Simulation summary

Calculations on AgMg2InS4 [Cm] with r²SCAN yield a splitting of the top two valence bands of 0.32 eV. With r²SCAN+rVV10, we obtain for Y4SnSbN [Cmcm] a zz component of the N electric-field-gradient tensor in its principal axis system of 4.14 ×10²¹ V/m², an electric field gradient asymmetry η at the nitrogen nucleus of 0.00, a N quadrupolar coupling magnitude of 2.04 MHz and a maximum nitrogen nuclear quadrupole resonance (NQR) frequency of 1.54 MHz. Calculations on YSe [Fm-3m] (lattice parameters set to YS values) with r²SCAN yield a theoretical bandgap of 0.00 eV. In the lab, unstrained YSe (Fm-3m) shows a band gap of 0 eV (a metal, no gap). Calculations on MgSnAsP [I212121] with r²SCAN+rVV10 yield a zz component of the Mg electric-field-gradient tensor in its principal axis system of -0.56 ×10²¹ V/m², an electric field gradient asymmetry η at the magnesium nucleus of 0.22, a Mg quadrupolar coupling magnitude of 2.70 MHz, a maximum magnesium nuclear quadrupole resonance (NQR) frequency of 0.804 MHz, a zz component of the Sn electric-field-gradient tensor in its principal axis system of -0.82 ×10²¹ V/m² and an electric field gradient asymmetry η at the tin nucleus of 0.42. Calculations on TiNb6Rh [Cmmm] with r²SCAN yield a saturation magnetisation μ_0M_s of 0.066 T and a spin polarization of the density of states at the Fermi level of -5 %. With HISS, we obtain for D022 TiAl3 a V/N of 15.5 Å³/atom. With r²SCAN+rVV10, we obtain for SiSeS [P21/c] a D_calc of 3.08 g/cm³, a formation energy with respect to competing phases of 5 meV/atom and an energy of cohesion of 4.15 eV atom⁻¹. When SiSeS (phase not stated) is measured, the density is 2.63 g/cm³ (orthorhombic, shock-synthesised). With r²SCAN, we obtain for a neutral Ir vacancy (6-fold site) in Y3Ir7B2 [C2/m] (36-atom cell) a density of electronic states g(E) within roughly 0.4 eV on either side of the Fermi level of 0.672 states/eV per atom. Calculations on ZnPtPd2 [P4/mmm] with PET-OMAD-S (machine-learned potential) yield a formation enthalpy of -0.32 eV atom⁻¹. Calculations on Ca2MnFeO5 [Pnma] with r²SCAN+U yield an E_above_hull of 6 meV/atom and a D_calc of 4.07 g/cm³. Calculations on Mg on In's site in InF3 [R-3c] with r²SCAN with HSE06 band edges (remark: further charges may be stable) yield a full width at half maximum of the emission band at room temperature for electron capture at charge 0 of 0.83 eV. Calculations on Br on Se's site in AgScSe2 [P-3m1] (in the growth that favours it most) with r²SCAN with HSE06 band edges yield a defect formation energy ΔH_D,q (q = +1, E_F = E_V) of 0.11 eV and a defect formation energy ΔH_D,q (q = 0, E_F = E_V) of 1.61 eV. Calculations on Ag6TaVS8 [P-4m2] with r²SCAN+rVV10 yield a heat capacity per unit mass at constant volume and 298 K of 0.320 J/g·K. With r²SCAN shifted to the HSE06 gap, we obtain for LaPrNd2O4Se3 [Amm2] a refractive index at 589 nm for light polarized along a of 4.48, an index of refraction along b at a wavelength of 589 nm of 2.40 and a refractive index at 589 nm for light polarized along c of 2.31. Calculations on the (010) surface of LiZn(CO3)(OH) [Pmn21] (O-terminated, with Zn beneath) with r²SCAN yield an energy of occupied surface states above the valence band maximum of 0.81 eV and a mean in-plane tensile surface stress of 0.0 N/m. Calculations on Sr2NiCu3Sb4 [P-4m2] with r²SCAN yield an avg. Bader charge (Sr) of 1.41 e, an avg. Bader charge (Ni) of -0.25 e, an avg. Bader charge (Cu) of -0.17 e and an avg. Bader charge (Sb) of -0.51 e.